DFT results

We ran r²SCAN on Ti₄Fe₃Co₂ intermetallic (No. 164) and found that its formation energy per atom is -0.26 eV atom⁻¹.
When FrBa2Zn2F9 (R3m) is calculated with r²SCAN, the formation energy per atom is -3.31 eV atom⁻¹.